{"compound": "hexagonal MgCo6As3P", "space_group": "P-6m2, No. 187", "method": "DFT-r2SCAN", "As NQCC (absolute value) [MHz]": 57.1, "highest As NQR frequency [MHz]": 31.7, "principal EFG component Vzz at the P site [×10²¹ V/m²]": -0.91, "EFG asymmetry (P)": 0.18}
{"compound": "tetragonal Ti2Pt2AlSb", "space_group": "I-42d, No. 122", "method": "DFT-r2SCAN", "Pugh ratio (K/G)": 2.29, "longitudinal wave speed cL [km/s]": 5.05, "shear wave velocity [km/s]": 2.66, "Debye sound velocity vD [km/s]": 2.97, "θ_Debye [K]": 332, "glass limit of κ_lat [W m⁻¹ K⁻¹]": 0.82}
{"compound": "tetragonal RuFe2ZnC", "space_group": "P4/mmm, No. 123", "system": "at 5 GPa", "method": "DFT-PBEsol", "cell volume per atom [A^3/atom]": 11.0}
{"compound": "Sr3BiAs", "space_group": "P21/c", "method": "DFT-HSE06", "calculated minimum direct band gap [eV]": 0.85, "calculated band-gap energy (incl. SOC) [eV]": 0.64, "calculated minimum direct band gap with spin-orbit coupling [eV]": 0.70}
{"compound": "C12H17Cl3N2Pd", "space_group": "P-1", "method": "r²SCAN+rVV10", "E_hull [meV atom⁻¹]": 196, "crystal binding energy relative to isolated atoms [eV/atom]": 4.45, "ρ [g/cm³]": 1.85}
{"compound": "Ag2ZnBr4", "space_group": "I-42m", "method": "r²SCAN+rVV10", "principal EFG component Vzz at the Br site [×10²¹ V/m²]": 16.4, "EFG asymmetry (Br)": 0.72, "Br NQCC (absolute value) [MHz]": 123, "highest Br NQR frequency [MHz]": 66.5}
{"compound": "HfFe4In", "space_group": "F-43m", "method": "DFT-r2SCAN", "Fermi-level density of states [per eV per atom]": 1.06}
{"compound": "orthorhombic Ca2RuZn2", "space_group": "Immm, No. 71", "method": "DFT-r2SCAN", "hyperbolic bandwidth [eV]": 0.45, "average imaginary part of the interband relative permittivity (800–2500 nm)": 20}
{"compound": "P4/nmm Bi2OS2(001) covered by Pm-3m SrTiO3(100)", "method": "r²SCAN+rVV10", "interfacial work of separation [J/m^2]": 1.22, "shortest interfacial contact distance [Å]": 2.61, "interface dipole [eV]": -0.247}
{"compound": "monoclinic Fe2Sc4Si3Ge", "space_group": "Cm, No. 8", "method": "DFT-PBEsol", "formation energy [eV/atom]": -0.76}
{"compound": "tetragonal Y5Ir4Sn", "space_group": "P4/mmm, No. 123", "method": "DFT-r2SCAN", "magnitude of the Ir spin magnetic moment with spin-orbit coupling [μB]": 0.04, "total spin magnetization with SOC [μB per formula unit]": 0.12}
{"compound": "SrCaAu2Ga2", "space_group": "P-3m1", "method": "DFT-r2SCAN", "calculated Eg [eV]": 0.00}